Compound, Functional, Remark, Index of refraction at 1550 nm
a-As0.23Te0.68S0.09, r²SCAN with HSE06's shift, a learned potential made the glass, 4.521